Computed values

At the DFT (r2SCAN) level, a neutral vacancy on the Ba sublattice in BaAgSF in P4/nmm, no. 129 (Ba-rich) shows a formation energy before relaxation of 8.38 eV and a total moment difference (final − initial) of 0.0 Bohr magnetons. At the r2SCAN+rVV10 level, W2SeS2Te in Cm (+0.5% uniaxial strain along [001]) shows a minimum optical phonon frequency ω<sub>min</sub> at the Γ point (imaginary modes negative) of 20.24 cm⁻¹. According to DFT (r2SCAN), ZrNiGa<sub>2</sub> in Cmcm, no. 63 has a Zr 4d partial density of states at the Fermi level per eV per Zr atom of 0.93, a Ni 3d partial density of states at the Fermi level per eV per Ni atom of 0.54, a Ga 4s partial density of states at the Fermi level per eV per Ga atom of 0.030 and a Ga 4p partial density of states at the Fermi level per eV per Ga atom of 0.17. According to r2SCAN with HSE06 band edges, substitutional As on the S site in BaRh<sub>2</sub>Ge<sub>4</sub>S<sub>6</sub> in Pbca, no. 61 (site 8c at 0.13 0.22 0.88, in the growth that favours it most) has a formation energy (E<sub>F</sub> = E<sub>g</sub>/2) of 0.67 eV. At the DFT (r2SCAN) level, Zr<sub>5</sub>Al<sub>2</sub>AsN in C2/c, no. 15 shows a calculated band gap of 0.00 eV. According to r2SCAN+rVV10, C<sub>16</sub>H<sub>14</sub>N<sub>4</sub>NiO<sub>6</sub>S<sub>4</sub> in P-1, no. 2 has a principal component of the electric field gradient at the nickel site of -14.1 ×10²¹ V/m², an asymmetry parameter of the electric field gradient at Ni of 0.05, an absolute value of eQV_zz/h at the nickel nucleus of 55.1 MHz and a Ni NQR frequency ν<sub>NQR</sub> (highest line) of 27.6 MHz. According to DFT (r2SCAN), Cu<sub>2</sub>C<sub>2</sub>N<sub>3</sub>H<sub>2</sub>Br<sub>2</sub> in C2/c, no. 15 has a H 1s PDOS per atom integrated over occupied states of 0.7, an occupied H 1s band centre relative to the VBM of -7.92 eV, a Br 4p PDOS per atom integrated over occupied states of 5.6 and an occupied Br 4p band centre relative to the VBM of -2.83 eV. At the DFT (r2SCAN) level, CrNiRhIr in Pmm2, no. 25 shows a local magnetic moment on Cr of 2.25 Bohr magnetons, a local magnetic moment on Ni of -0.88 Bohr magnetons, a local magnetic moment on Rh of -0.47 Bohr magnetons and a local magnetic moment on Ir of -0.47 Bohr magnetons. At the r2SCAN+rVV10 level, HgCd3S4 in P-43m shows an average Hg vibrational frequency ω<sub>av</sub> of 57 cm⁻¹, an average Cd vibrational frequency ω<sub>av</sub> of 99 cm⁻¹ and an average S vibrational frequency ω<sub>av</sub> of 249 cm⁻¹. At the hybrid DFT (HSE06) level, CrRhPtPd in P4mm, no. 99 (+1.5% biaxial strain in the (100) plane) shows a calculated band gap of 0.00 eV. According to DFT (r2SCAN), LaMg<sub>2</sub>PtGe in I4mm, no. 107 has a La 5d PDOS per atom integrated over occupied states of 2.1, a La 5d-band center vs. E<sub>F</sub> (occupied states) of -2.34 eV, a La 4f PDOS per atom integrated over occupied states of 0.2, a La 4f-band center vs. E<sub>F</sub> (occupied states) of -1.63 eV, a Pt 5d PDOS per atom integrated over occupied states of 9.3 and a Pt 5d-band center vs. E<sub>F</sub> (occupied states) of -3.24 eV. According to DFT (r2SCAN), AgAsF6 in R-3 has a calculated band gap of 2.90 eV.